Calculated properties

Compound	Space group	Method	Result
Rh₂ZrSn	I4/mmm	r²SCAN	interband ε2 (0.5 eV) 32; interband ε2 (0.75 eV) 15; interband ε2 (1 eV) 15; interband ε2 (1.25 eV) 18; interband ε2 (1.5 eV) 19; interband ε2 (2 eV) 21
ZrNb₂Al₄	I4/mmm	r²SCAN	interband ε2 (3 eV) 14; interband ε2 (5 eV) 11
Ca₂Pt₈Si	Amm2	r²SCAN	interband ε2 (0.5 eV) 99; interband ε2 (0.75 eV) 56; interband ε2 (1 eV) 41; interband ε2 (1.25 eV) 37; interband ε2 (1.5 eV) 31; interband ε2 (2 eV) 23
Rh₄Cu₂B₃	Amm2	r²SCAN	interband ε2 (3 eV) 13; interband ε2 (5 eV) 9.1
Y₃Ni₂Ge₄	C2/m	r²SCAN	interband ε2 (3 eV) 15; interband ε2 (5 eV) 10
MgPt₂	Pnma	r²SCAN	interband ε2 (0.5 eV) 80; interband ε2 (0.75 eV) 68; interband ε2 (1 eV) 50; interband ε2 (1.25 eV) 43; interband ε2 (1.5 eV) 42; interband ε2 (2 eV) 23
Mg₇PtGe₂	P3m1	r²SCAN	interband ε2 (0.5 eV) 26; interband ε2 (0.75 eV) 25; interband ε2 (1 eV) 17; interband ε2 (1.25 eV) 10; interband ε2 (1.5 eV) 10; interband ε2 (2 eV) 14
La₃Rh₂CuIn₃	P6̄2m	r²SCAN	interband ε2 (0.5 eV) 70; interband ε2 (0.75 eV) 38; interband ε2 (1 eV) 28; interband ε2 (1.25 eV) 25; interband ε2 (1.5 eV) 27; interband ε2 (2 eV) 19
LiRh₂Si	Fm3̄m	r²SCAN	interband ε2 (0.5 eV) 17; interband ε2 (0.75 eV) 12; interband ε2 (1 eV) 13; interband ε2 (1.25 eV) 12; interband ε2 (1.5 eV) 12; interband ε2 (2 eV) 15
Ag7Au2	P-62m	r²SCAN	interband ε2 (3 eV) 2.6; interband ε2 (5 eV) 3.9
CuAl5	P4/mmm	r²SCAN	interband ε2 (3 eV) 10; interband ε2 (5 eV) 2.5
Tl₆Te₃S	C2/m	r2SCAN+rVV10	interband ε2 (0.5 eV) 1.7; interband ε2 (0.75 eV) 7.2; interband ε2 (1 eV) 7.1; interband ε2 (1.25 eV) 8.9; interband ε2 (1.5 eV) 12; interband ε2 (2 eV) 19